Computed values

compound  symmetry  functional  cell volume [Å³]  number of atoms in the cell
B2 AuY  Pm3̄m, no. 221  PBEsol  44.83  2